Q: What does r2SCAN+rVV10 give for HfO(C2O4) (R-3m)?
A: The net moment per formula unit is 0.00 μB.

Q: What does r2SCAN give for Fe2Al3Si (Fd-3m, No. 227)?
A: The net magnetic moment is 0.00 μB per formula unit.

Q: What does r2SCAN give for FeCoSn2 (P2/m, No. 10)?
A: The net magnetic moment is 0.00 μB per formula unit.

Q: What does r2SCAN+rVV10 give for Ba3GeBr2 (P-3m1, No. 164)?
A: The magnetic moment is 0.00 μB per formula unit.